First-principles data

[r²SCAN+rVV10, from the Fermi surface] In5Hf2 in P4/mbm: ⟨ωp⟩ = 3.40 eV
[r²SCAN, from the Fermi surface] In3Y5 in P6_3/mcm: ⟨ωp⟩ = 1.63 eV
[r²SCAN, from the Fermi surface] Pd2LaSi in Pnma: ⟨ωp⟩ = 2.29 eV
[r²SCAN, from the Fermi surface] OsZrP in Pnma: ⟨ωp⟩ = 2.98 eV
[r²SCAN+rVV10, from the Fermi surface] Re4Al11 in P-1: ⟨ωp⟩ = 1.71 eV
[r²SCAN+rVV10, from the Fermi surface] Nb6SrO in P4/nmm: ⟨ωp⟩ = 4.54 eV
[r²SCAN+rVV10, from the Fermi surface] LuIrSn in P-62m: ⟨ωp⟩ = 3.81 eV
[r²SCAN, from the Fermi surface] Ni2CaSi in Pnma: ⟨ωp⟩ = 2.95 eV
[r²SCAN+rVV10, from the Fermi surface] Mo3BaTe3 in P6_3/m: ⟨ωp⟩ = 2.38 eV
[r²SCAN+rVV10, from the Fermi surface] Y3Tl5 in Cmcm: ⟨ωp⟩ = 3.16 eV
[r²SCAN+rVV10, from the Fermi surface] Pb5TaHfTe in P4/nmm: ⟨ωp⟩ = 4.81 eV
[r²SCAN+rVV10, from the Fermi surface] Sr3GeN in Pnma: ⟨ωp⟩ = 2.43 eV
[r²SCAN+rVV10, from the Fermi surface] Pt2SbTe in R3m: ⟨ωp⟩ = 6.53 eV
[r²SCAN+rVV10, from the Fermi surface] anti-CdI2-type Ag2F: ⟨ωp⟩ = 4.83 eV
[r²SCAN, from the Fermi surface] Fe3Ge in Fm-3m: ⟨ωp⟩ = 6.16 eV
[PBE, from the Fermi surface] Fe8N in I4/mmm: ⟨ωp⟩ = 3.59 eV
[r²SCAN, from the Fermi surface] BeCuScP2 in P3m1: ⟨ωp⟩ = 0.90 eV
[PBE, from the Fermi surface] Sn4NiSr in Cmcm: ⟨ωp⟩ = 4.53 eV
[r²SCAN+rVV10, from the Fermi surface] NbSr2O4 in P4/mmm: ⟨ωp⟩ = 3.19 eV
[r²SCAN, from the Fermi surface] ZrCoP in Pnma: ⟨ωp⟩ = 1.00 eV
[r²SCAN+rVV10, from the Fermi surface] Lu4PbC2Sb in P63/mmc: ⟨ωp⟩ = 4.49 eV
[r²SCAN, from the Fermi surface] Hf4BaS8 in R-3m: ⟨ωp⟩ = 2.82 eV
[r²SCAN, from the Fermi surface] Sc2Ir in Pnma: ⟨ωp⟩ = 2.34 eV
[r²SCAN+rVV10, from the Fermi surface] AlTh2 in I4/mcm: ⟨ωp⟩ = 4.06 eV